Simulation summary

1. zinc thioindate (ZnIn2S4) (space group R3m, no. 160): a calculation of effective masses (r²SCAN on HSE06+D3's structure, without spin-orbit coupling) (remark: or more) effective hole mass mh* along the direction of largest mass 50 m₀